Computed values

Formula, Symmetry, Method, Remark, Result
Rb2Pt2RhS4, Fmmm, r2SCAN+rVV10, -, volume of the unit cell (36 atoms) 869.0 Å³
rocksalt lanthanum monotelluride, #225, DFT (LDA), -, unit cell volume (8 atoms) 258.1 Å³
CsOsO3N, C2/m, DFT-r2SCAN, -, volume of the unit cell 498.7 Å³; number of formula units Z 4; volume per atom 20.78 Å³
3R-molybdenum(IV) selenide, -, r2SCAN+D3(BJ), -, volume of the unit cell (hexagonal axes) 184.1 Å³; number of atoms in the cell 9
monoclinic caesium dihydrogen phosphate, #11, MACE-MPA-0 (machine-learned potential), -, unit cell volume 246.0 Å³; number of formula units Z 2
α-divanadium pentoxide, -, DFT (LDA), doubtful: it relaxed to a cell whose proportions differ from the given one's by over 8%, cell volume V (14 atoms) 162.5 Å³
triclinic SbAsV2O8, #1, PET-OMat-S (machine-learned potential), -, conventional cell volume (Z = 1) 150.4 Å³; volume per atom 12.53 Å³
tetragonal CsRbCa2Sb2 (cesium rubidium calcium antimonide), #99, PET-OMat-S (machine-learned potential), -, volume of the unit cell (6 atoms) 257.7 Å³
orthorhombic carbon diselenide, #60, HSE06+D3, -, conventional cell volume 407.1 Å³; number of formula units Z 4
Li2Be2PAs, P-6m2, DFT-PBEsol, -, conventional cell volume 86.32 Å³; number of atoms in the cell 6
orthorhombic K2VBr3F, #71, DFT-HSE06, not the ground state, volume of the unit cell (Z = 2) 381.0 Å³; volume per atom 27.21 Å³
BaSrZrTiO6, Pm, rigid-ion Morse (force field), doubtful, cell volume V (10 atoms) 134.9 Å³
Li3CuSbO5, P-1, DFT-PBEsol, -, unit-cell volume (20 atoms) 191.0 Å³; volume per atom 9.550 Å³
orthorhombic Cs6NaSbTe, #44, DFT-r2SCAN, -, volume of the conventional unit cell 1233 Å³; number of formula units Z 2; volume per atom 68.48 Å³
trigonal TaMoSe3Te, #156, DFT (LDA), -, cell volume 125.8 Å³; number of atoms in the cell 6
orthorhombic Ag-Au-Cu-Ga compound Ag3AuCu2Ga4, #38, DFT-PBEsol, doubtful: it relaxed to a cell whose proportions differ from the given one's by over 8%, volume of the conventional unit cell 309.6 Å³; number of formula units Z 2
MnVF4, P21/c, r2SCAN+U, -, unit cell volume 154.3 Å³; number of formula units Z 2
rhombohedral zinc indium selenide, #160, vdW-DF-cx, -, "unit cell volume (hexagonal axes, Z = 3) 551.8 Å³"
rhombohedral platinum monogermanide, #166, DFT-PBEsol, -, "cell volume V (hexagonal axes, 12 atoms) 208.1 Å³; volume per atom 17.35 Å³"
rhombohedral SnGeSi6, #160, DFT (LDA), -, unit cell volume (hexagonal axes) 515.8 Å³; number of atoms in the cell 24; volume per atom 21.49 Å³
monoclinic Pd-Cd compound Pd4Cd5, #12, DFT-PBEsol, -, volume of the unit cell 302.8 Å³; number of formula units Z 2
tetragonal V-Ru-In compound V2Ru3In, #123, DFT-r2SCAN, -, unit cell volume (6 atoms) 86.82 Å³; volume per atom 14.47 Å³
monoclinic BiMnFeCmO6, #4, r2SCAN+U, -, cell volume 235.6 Å³; number of atoms in the cell 20
orthorhombic NaLaZr2O6 (sodium lanthanum zirconium oxide), #38, MACE-MPA-0+D3(BJ) (machine-learned potential), -, volume of the unit cell (Z = 2) 286.3 Å³
α-NiS, P63/mmc, HSEsol, -, cell volume 55.76 Å³; number of atoms in the cell 4
tetragonal SrErCuFeO5, #99, r2SCAN+U, -, unit cell volume (Z = 1) 110.6 Å³
Sr2TmBiO6, R-3, DFT-r2SCAN, -, "cell volume (hexagonal axes, 30 atoms) 438.6 Å³; volume per atom 14.62 Å³"
K3ScH2F4, C2/m, DFT-PBEsol, -, conventional cell volume (Z = 2) 350.6 Å³
cubic Ta-Co compound TaCo2, #227, DFT (LDA), doubtful, volume of the unit cell (Z = 8) 285.9 Å³
W2Ru2Cu3Ni, Fmmm, DFT-r2SCAN, -, unit cell volume (Z = 4) 416.1 Å³
LaAuO3, R-3c, DFT-r2SCAN, -, "unit cell volume (hexagonal axes, 30 atoms) 416.8 Å³; volume per atom 13.89 Å³"
trigonal Co-Ir-Ni compound CoIr5Ni3, #157, PET-OMat-S (machine-learned potential), -, conventional cell volume (9 atoms) 117.6 Å³